Simulation summary

Within r²SCAN, PdTe4Zr (space group #7) is found to have a unit-cell volume of 361.2 Å³ and a number of atoms in the cell of 12.

half-Heusler RhScTe was studied in PET-OMat-S (machine-learned potential), where its unit-cell volume (Z = 4) equals 250.4 Å³.

Within r²SCAN, BaAl(BO3)F2 (space group P63/m) is found to have a unit-cell volume of 193.8 Å³, a number of atoms in the cell of 16 and a volume per atom of 12.11 Å³.

Within SevenNet-l3i5 (machine-learned potential), CdO3Pb (space group #155) is found to have a unit-cell volume (hexagonal axes) of 438.9 Å³, a number of atoms in the cell of 30 and a volume per atom of 14.63 Å³.

Within PBEsol, CoMo15 (space group #221) is found to have a unit-cell volume (Z = 1) of 241.3 Å³.

H4PdPtRb4 (space group #65) was studied in optB88-vdW, where its unit-cell volume equals 463.1 Å³, its number of atoms in the cell equals 20 and its volume per atom equals 23.15 Å³.

Ag8O27Ru8 (space group #115) was studied in r2SCAN+U, where its unit-cell volume equals 519.0 Å³ and its number of formula units Z equals 1.

O3PbZr (space group #38) was studied in SevenNet-0 (machine-learned potential), where its unit-cell volume equals 152.3 Å³ and its number of formula units Z equals 2.